DFT results

InAlCrF6 (C2) by r2SCAN+U -> net spin moment 0.44 Bohr magnetons per atom
Ni4Ag (R-3m), using the Pd4Ag cell parameters by DFT (PBEsol) -> net spin moment 0.55 Bohr magnetons per atom
Sc8SnSb5 (I-4) by DFT (r2SCAN) -> net spin moment 0.36 Bohr magnetons per atom
HCl (Cmc21) by r2SCAN+rVV10 -> net spin moment 0.00 Bohr magnetons per atom
LiHg2AlO4 (Pma2) by DFT (r2SCAN) -> net spin moment 0.00 Bohr magnetons per atom
Ta2Co3IrGa2 (P-4m2) by DFT (r2SCAN) -> net spin moment 0.50 Bohr magnetons per atom
Cr4SnS8 (F-43m), ++−− spin pattern by DFT (PBEsol) -> net spin moment 0.00 Bohr magnetons per atom
Sc5Co4Cu (P4/mmm) by DFT (r2SCAN) -> net spin moment 0.15 Bohr magnetons per atom
BaBe2(BO3)2 (Fddd) by DFT (r2SCAN) -> net spin moment 0.00 Bohr magnetons per atom
Ni6Pt5 (P1) by DFT (r2SCAN) -> net spin moment 0.63 Bohr magnetons per atom
Mg4Cd8Zn4Te15Se (P1) by HSEsol -> net spin moment 0.00 Bohr magnetons per atom
Co2RuNi2Al5 (P4mm) by DFT (r2SCAN) -> net spin moment 0.08 Bohr magnetons per atom